Calculated properties

r²SCAN, against HSE06's band edges run on Al4TiO8 (C2/m, no. 12), aluminum-site platinum (Pt_Al) finished: defect donor level below the conduction band edge = 1.02 eV, min(ET − EV, EC − ET) for the deepest defect level = 1.02 eV